DFT results

compound  space group  method  remark  result
Pd4Au  I4/m  r2SCAN  -  cell volume (10 atoms) 154.5 Å³
SrNb2Sb2O9  I4/mmm  HSE06  -  volume of the conventional unit cell (Z = 2) 360.6 Å³
Sc2InGa4AlAs8  Pm  r2SCAN  -  cell volume 400.3 Å³; number of formula units Z 1
Y2GeTe4  R-3m  r2SCAN+rVV10  -  conventional cell volume (hexagonal axes, Z = 3) 678.5 Å³; volume per atom 32.31 Å³
HfTaCN  R3m  MACE-MPA-0 (machine-learned potential)  -  unit cell volume (hexagonal axes) 136.7 Å³; number of formula units Z 3; volume per atom 11.39 Å³
AgBiTe2  R-3m  HSEsol  -  unit cell volume (hexagonal axes, Z = 3) 339.6 Å³
Mo3Rh2Ni  P-6m2  LDA  -  unit cell volume 81.74 Å³; number of formula units Z 1
Pb2GeBr6  C2/m  r2SCAN+rVV10  -  volume of the unit cell (Z = 2) 594.0 Å³
LaAgSb2  P4/nmm  PET-OMAD-S (machine-learned potential)  -  unit cell volume 203.8 Å³; number of formula units Z 2; volume per atom 25.47 Å³
Hf2InO  R3m  HSE06  -  unit cell volume (hexagonal axes, Z = 3) 201.5 Å³
Rb2NaAlF6  P-3m1  r2SCAN  -  volume of the unit cell 172.5 Å³; number of formula units Z 1; volume per atom 17.25 Å³
SrAgAu2In  I-4m2  r2SCAN  -  cell volume 237.0 Å³; number of atoms in the cell 10; volume per atom 23.70 Å³
RuGa2  Fddd  vdW-DF2  -  conventional cell volume 383.0 Å³; number of formula units Z 8
AuTe2I  Pmma  PET-OMat-S (machine-learned potential)  -  unit cell volume (8 atoms) 257.9 Å³
Cs3Pd2Cl7  I4/mmm  r2SCAN+rVV10  -  unit cell volume (Z = 2) 670.1 Å³
Au2AsPSe8  P1  PET-MAD-S 1.6+D3(BJ) (machine-learned potential)  -  cell volume (Z = 1) 345.5 Å³
Cu3Ga  Fm-3m  r2SCAN  -  unit-cell volume (16 atoms) 194.4 Å³; volume per atom 12.15 Å³
CuAsS  Pbcn  PBEsol  -  conventional cell volume 1356 Å³; number of atoms in the cell 72; volume per atom 18.84 Å³
La3Rh3Sn  Cmcm  r2SCAN  -  unit cell volume 659.4 Å³; number of formula units Z 4; volume per atom 23.55 Å³
ZrMnAl  Imma  r2SCAN  -  unit cell volume 208.7 Å³; number of atoms in the cell 12; volume per atom 17.39 Å³
RbRhSe2  R3m  r2SCAN  -  unit cell volume (hexagonal axes, Z = 3) 290.6 Å³
Pd2CuSn2  C2/m  r2SCAN  -  unit cell volume 184.2 Å³; number of formula units Z 2; volume per atom 18.42 Å³
LiSnP  R3m  r2SCAN+rVV10  -  conventional cell volume (hexagonal axes) 201.8 Å³; number of atoms in the cell 9
Ti2V3MoN6  P3m1  GFN1-xTB (tight binding)  doubtful: it relaxed to a cell whose proportions differ from the given one's by over 8%  volume of the conventional unit cell 99.89 Å³; number of formula units Z 1